First-principles data

At the HSE06 with spin–orbit coupling level, holes in Sr2CdUO6 (space group P21/c) shows a largest ratio of power factor to scattering time at 300 K of 19 ×10¹⁰ W/(m K² s), a largest ratio of power factor to scattering time at 600 K of 35 ×10¹⁰ W/(m K² s) and a largest ratio of power factor to scattering time at 900 K of 40 ×10¹⁰ W/(m K² s).
At the r2SCAN meta-GGA level, the Ti-Pt-Ga compound TiPtGa<sub>2</sub> (space group P4/mmm) shows a modulus of rigidity (G) of 62.8 GPa, a Young modulus of 166 GPa, a lateral contraction ratio ν of 0.32, a density ρ of 10.5 g/cm³, a modulus of hydrostatic compression of 158 GPa and a universal anisotropic index of 0.15.
At the BEEF-vdW level, BaInAl3 (space group F222) shows a V/N of 25.4 Å3/atom.
According to rev-vdW-DF2, palladium gold fluoride (PdAu<sub>2</sub>F<sub>5</sub>) (space group C2/m) (remark: doubtful) has a density of states N(E) averaged over approximately E<sub>F</sub> ± 0.2 eV of 0.389 states/eV per atom.
According to DD-RSH-CAM, antisite Al on the Y sublattice in YAB (YAB) has a (0/-1) thermodynamic transition level above the valence band edge of 7.11 eV, a (0/-1) thermodynamic transition level below the conduction band edge of 2.53 eV, a (-1/-2) thermodynamic transition level above the valence band edge of 7.66 eV and a (-1/-2) thermodynamic transition level below the conduction band edge of 1.97 eV.
At the HSE12s level, a neutral He interstitial in Ta13Mo3 (space group Amm2) (32-atom cell) shows a density of states N(E) averaged over approximately E<sub>F</sub> ± 0.4 eV of 0.859 states/eV per atom.
At the r2SCAN meta-GGA level, lithium neodymium copper oxide (LiNdCu<sub>2</sub>O<sub>4</sub>) (space group P4/mmm) (remark: 4f moments left out) shows a maximum local magnetic moment of 0.47 μ_B, a magnetic polarization J of 0.00 T and a lowest energy among non-FM spin configurations, referenced to FM of -43 meV per magnetic atom.
According to HSE06 with r2SCAN's spin-orbit shift, 1L-CaI<sub>2</sub>/1L-PtSeS has a calculated band gap E<sub>g</sub> of PtSeS of 2.11 eV and a calculated band gap E<sub>g</sub> of CaI<sub>2</sub> of 4.65 eV.
At the r2SCAN meta-GGA level, the La-Au-Zn-In compound LaAuZn<sub>2</sub>In (space group I-4m2) shows a 5d orbital population per La atom (occupied states) of 2.4, a DOS-weighted average of E − E<sub>F</sub> over occupied La 5d states of -1.98 eV, a 4f orbital population per La atom (occupied states) of 0.2, a DOS-weighted average of E − E<sub>F</sub> over occupied La 4f states of -1.49 eV, a 5d orbital population per Au atom (occupied states) of 9.7 and a DOS-weighted average of E − E<sub>F</sub> over occupied Au 5d states of -4.61 eV.
At the r2SCAN meta-GGA level, ordered BaS<sub>0.25</sub>Se<sub>0.75</sub> (space group R-3m) shows a V/N of 35.8 Å3/atom.
At the HSE06 hybrid DFT level, InSiP (space group R3m) shows a calculated band-gap energy of 1.51 eV.
According to DFT (PBEsol), neodymium manganese rhenium germanide (Nd<sub>2</sub>MnReGe<sub>2</sub>) (space group P-4m2) ((1,1) superlattice) (remark: doubtful) has a density of states N(E) averaged over approximately E<sub>F</sub> ± 0.4 eV of 2.550 states/eV per atom.
According to DFT-LDA, copper nickel oxide (Cu<sub>3</sub>NiO<sub>4</sub>) (space group Fmmm) has a density of states N(E) averaged over approximately E<sub>F</sub> ± 0.4 eV of 0.622 states/eV per atom and a largest atomic spin magnetic moment of 0.000 μ_B.
At the r2SCAN meta-GGA level, La in dilute solid solution in C49 zirconium disilicide (remark: it replaces Zr; with a chemical potential of -1.97 eV for the replaced atom) shows a solution energy E<sub>sol</sub> (elemental solute reference) of -0.15 eV.
At the r2SCAN with spin–orbit coupling level, barium copper hafnium selenide (Ba<sub>2</sub>Cu<sub>2</sub>HfSe<sub>5</sub>) (space group C2/m) (remark: The undoped crystal's own electrons and holes change the coefficient by 10 μV/K or more up to 10¹⁸ per cm³ at 300 K, up to 10¹⁹ at 600 K and up to 10²⁰ at 900 K, and the second set's often at heavier doping and lower temperature too. Those values, of which some even have their sign reversed, hang on the gap, and on giving electrons and holes the same relaxation time. r2SCAN usually makes a gap too narrow. HSE06 gives these bands a gap of 0.67 eV) shows an intrinsic carrier density at 300 K of 2.7e+17 cm⁻³, an intrinsic carrier density at 600 K of 6.7e+18 cm⁻³ and an intrinsic carrier density at 900 K of 2.9e+19 cm⁻³.
At the r2SCAN meta-GGA level, lanthanum tantalum oxide (LaTa<sub>3</sub>O<sub>9</sub>) (space group P2<sub>1</sub>/m) shows an electron density-of-states effective mass of 1.1 m0, a N<sub>c</sub> at 300 K of 2.7e+19 cm⁻³, a ΔE to next CB of 0.20 eV, an effective mass of a hole (m*<sub>h</sub>) of 4.9 m0, a m*<sub>DOS</sub>,h of 12 m0 and a N<sub>V</sub> (300 K) of 1e+21 cm⁻³.